Simulation summary

## InGa3N4(010) [Cm] [wurtzite (11-20)]/HfSe3(10-1) [P21/m] interface
r²SCAN+rVV10 results
ideal work of separation: 0.68 J/m2
d_min (film–substrate): 1.94 Å
potential step due to the interface dipole: -0.51 eV

## Te2O5(100) [P21]/BN(0001) [P63/mmc] interface
r²SCAN+rVV10 results
ideal work of separation: 0.20 J/m2
d_min (film–substrate): 2.51 Å
potential step due to the interface dipole: 0.55 eV

## Cs2P3(111) [Fmmm]/BaAl2O4(0001) [P6322] interface
r²SCAN+rVV10 results
ideal work of separation: 0.62 J/m2
d_min (film–substrate): 2.47 Å
potential step due to the interface dipole: -1.07 eV

## Fm-3m Al(111) on I-42d CuBSe2(110)
r²SCAN+rVV10 results
remark: this method failed a lab check: work of separation
ideal work of separation: 0.685 J/m2